Simulation summary

compound & symmetry & case & method & proportion of states on the magnetic ions at the poorer edge of the DMFT band gap, defined as 0 if the gap is absent or set by a broad band [%] \\
\hline
Mn$_{2}$WB$_{4}$ & Immm, No. 71 & double counting: fixed, bands: r2scan, kelvin: 600 & r²SCAN+DMFT at 600 K with a fixed double counting & 0.00 \\